VRb₂Br₄Cl₂ (I4/mmm) was studied in r2SCAN+U+rVV10, where its electron effective mass m_n* (density of states) equals 3.9 m_0, its N_c at 300 K equals 1.9e+20 cm^-3, its separation between the lowest conduction band and the next one of the same spin equals 0.04 eV, its hole effective mass m_h* equals 1.3 m_0, its m*_DOS,h equals 2.2 m_0 and its VB effective density of states at 300 K equals 8.2e+19 cm^-3.

Within DFT-r2SCAN, TiV5C6 (C2/m) is found to have an interband contribution to ε_2 at 0.5 eV of 38, an interband contribution to ε_2 at 0.75 eV of 16, an interband contribution to ε_2 at 1 eV of 12, an interband contribution to ε_2 at 1.25 eV of 14, an interband contribution to ε_2 at 1.5 eV of 18 and an interband contribution to ε_2 at 2 eV of 19.

Within DFT-r2SCAN, Sc3RhIn2Al3 (P-62m) is found to have a density of electronic states at ε_F of 0.29 per eV per atom.

Within r2SCAN+rVV10, CsTa3W4SnSb2 (C2/m) is found to have a Wulff-shape surface energy Σγ_hkl A_hkl/ΣA_hkl of 0.49 J/m², a largest {hkl} Wulff area fraction of 81 %, an equilibrium morphology flatness of 7.67, a particle elongation (Gibbs–Wulff construction) of 1.09 and a Wadell sphericity of the Wulff polyhedron of 0.49.

Within r2SCAN+rVV10, C₁₄H₁₁FN₂OS (P1̄) is found to have a m_h* at 18° from [101̄] of 8.1 m_0 and a m_h* at 28° from [101] of 21 m_0.

Within DFT-r2SCAN, Ni5RuPt4 (P4/mmm) is found to have an absolute local spin moment on Ru including SOC of 0.18 μ_B and a total spin moment (SOC included) of 3.38 μB per formula unit.

HfAs₂ (hafnium diarsenide) (Pnma) was studied in DFT-r2SCAN, where its electric field gradient V_zz at Hf equals -6.13 ×10²¹ V/m², its EFG asymmetry parameter η at the Hf site equals 0.34, its modulus of the hafnium nuclear quadrupole coupling e²Qq/h equals 499 MHz and its max. NQR freq. (Hf) equals 106 MHz.

Within DFT-r2SCAN, the (112) surface of Zn₂GeSiN₄ (I4̄) (remark: may be polar) is found to have a surface energy per unit area of 2.71 J/m².

a-SnO₂–Ga₂O₃ (85.1 mol% SnO₂, 14.9 mol% Ga₂O₃) was studied in r2SCAN+rVV10 (remark: a learned potential made the glass), where its mass density equals 6.419 g cm⁻³, its Young modulus equals 143.595 GPa, its mean cationic coordination number ⟨CN⟩ equals 5.700, its mean nearest-neighbour bond distance equals 2.037 Å and its energy of formation ΔE_f equals -1.804 eV/atom.

Within PBE0, Cl on O's site next to interstitial H in α-Al2O3 (R-3c) is found to have a transition level ε(2+/0) measured from the VBM of 5.59 eV.

Within sX-LDA, antifluorite dipotassium monoxide is found to have a calculated band gap of 2.69 eV.

Within DFT-r2SCAN, CoTaAs (P6̄2m) is found to have a ΔE_f of -0.29 eV/atom.

CrKCs₂H₆ (Fm3̄m) was studied in DFT-r2SCAN, where its C11 equals 39.6 GPa, its C12 equals 13.6 GPa and its C44 equals 15.7 GPa.

Au₂CuFrS₂ (C2/m) was studied in r2SCAN+rVV10, where its nearest-neighbour Cu–S distance equals 2.15 Å, its nearest-neighbour Au–S distance equals 2.34 Å and its nearest-neighbour Fr–S distance equals 3.58 Å.

ordered Mg₀.₈Zn₀.₂Se (I4̄) was studied in r2SCAN+rVV10, where its net magnetic moment μ equals 0.00 μ_B/atom.

Within DFT-HSE06, AlIn₅As₄Sb₂ (Pmm2) (sheared by +3.6% between the [010] and [100] axes) is found to have a calculated band gap of 0.22 eV.